DFT results

NiGa2Se4 (P-3m1, trigonal), calculated at 600 K
functional: r2SCAN+rVV10
median free path ℓ of the phonons that carry heat: 22 nm
median vg (heat carriers): 2.1 km/s
median relaxation time τ of the heat carriers: 9.9 ps

magnesiotaaffeite-2N'2S (Mg3BeAl8O16), calculated at 600 K
functional: r2SCAN
median free path ℓ of the phonons that carry heat: 33 nm
median vg (heat carriers): 5.4 km/s
median relaxation time τ of the heat carriers: 4.5 ps

BaAu2SiSe4 (I222), at 300 K
functional: r2SCAN+rVV10
median free path ℓ of the phonons that carry heat: 10 nm
median vg (heat carriers): 1.1 km/s
median relaxation time τ of the heat carriers: 9.2 ps

YScO3 (Ibca, orthorhombic), calculated at 600 K
functional: r2SCAN
median free path ℓ of the phonons that carry heat: 25 nm
median vg (heat carriers): 3.7 km/s
median relaxation time τ of the heat carriers: 5.8 ps

CaSc2Te4 (P2/m, monoclinic), calculated at 300 K
functional: r2SCAN+rVV10
median free path ℓ of the phonons that carry heat: 26 nm
median vg (heat carriers): 1.7 km/s
median relaxation time τ of the heat carriers: 17 ps

ZnGa2SeS3 (P1, triclinic), calculated at 600 K
functional: r2SCAN
median free path ℓ of the phonons that carry heat: 67 nm
median vg (heat carriers): 2.7 km/s
median relaxation time τ of the heat carriers: 24 ps

BaYAgSe2S (Cmcm, orthorhombic), calculated at 600 K
functional: r2SCAN+rVV10
median free path ℓ of the phonons that carry heat: 14 nm
median vg (heat carriers): 2.0 km/s
median relaxation time τ of the heat carriers: 6.3 ps

VPd2 (Immm, orthorhombic), calculated at 300 K
functional: r2SCAN
median free path ℓ of the phonons that carry heat: 14 nm
median vg (heat carriers): 2.2 km/s
median relaxation time τ of the heat carriers: 6.5 ps

Sr3SbN (P63/mmc), at 600 K
functional: r2SCAN+rVV10
median free path ℓ of the phonons that carry heat: 4.9 nm
median vg (heat carriers): 2.5 km/s
median relaxation time τ of the heat carriers: 1.9 ps

YFeTeO6 (P-31c, trigonal), calculated at 600 K
functional: r2SCAN+U
median free path ℓ of the phonons that carry heat: 21 nm
median vg (heat carriers): 3.3 km/s
median relaxation time τ of the heat carriers: 5.8 ps

Cs4Mn3Cl10 (I4/mmm, tetragonal), calculated at 300 K
functional: r2SCAN+U+rVV10
median free path ℓ of the phonons that carry heat: 7.5 nm
median vg (heat carriers): 1.8 km/s
median relaxation time τ of the heat carriers: 4.2 ps

LiFePO4 (Pnma, orthorhombic), calculated at 300 K
functional: r2SCAN+U
median free path ℓ of the phonons that carry heat: 12 nm
median vg (heat carriers): 3.4 km/s
median relaxation time τ of the heat carriers: 3.3 ps

SrAlGeF (P4/nmm, tetragonal), calculated at 300 K
functional: r2SCAN
median free path ℓ of the phonons that carry heat: 15 nm
median vg (heat carriers): 2.3 km/s
median relaxation time τ of the heat carriers: 7.4 ps

Zn2SnSiAs4 (I-42m, tetragonal), calculated at 600 K
functional: r2SCAN
median free path ℓ of the phonons that carry heat: 98 nm
median vg (heat carriers): 2.4 km/s
median relaxation time τ of the heat carriers: 34 ps

CaCd2P2 (P-3m1, trigonal), calculated at 300 K
functional: r2SCAN
median free path ℓ of the phonons that carry heat: 62 nm
median vg (heat carriers): 2.6 km/s
median relaxation time τ of the heat carriers: 21 ps

AlN (P4_2/mnm, tetragonal), calculated at 600 K
functional: r2SCAN
median free path ℓ of the phonons that carry heat: 84 nm
median vg (heat carriers): 5.9 km/s
median relaxation time τ of the heat carriers: 13 ps

PrTaO4 (P21/c), at 600 K
functional: r2SCAN
median free path ℓ of the phonons that carry heat: 3.4 nm
median vg (heat carriers): 2.4 km/s
median relaxation time τ of the heat carriers: 1.4 ps

AlAsTe (Pca21), at 300 K
functional: r2SCAN
median free path ℓ of the phonons that carry heat: 39 nm
median vg (heat carriers): 2.3 km/s
median relaxation time τ of the heat carriers: 18 ps

MgGaAlO4 (P4_122, tetragonal), calculated at 600 K
functional: r2SCAN
median free path ℓ of the phonons that carry heat: 60 nm
median vg (heat carriers): 5.0 km/s
median relaxation time τ of the heat carriers: 11 ps